DFT results

With r²SCAN, we obtain for CaPd₄ (space group Imma, orthorhombic) a nearest-neighbour spacing d(Pd–Pd) of 2.66 Å and a shortest Ca–Pd bond length of 2.81 Å.